Calculated properties

## Ti₂CrIr₂NiGa₂ [P4̄m2]
LDA (VWN) results
magnetic moment per formula unit: 0.94 μB

## Hf₄MnRu₃ [Pmmm]
DFT (r2SCAN) results
magnetic moment per formula unit: 0.1 μB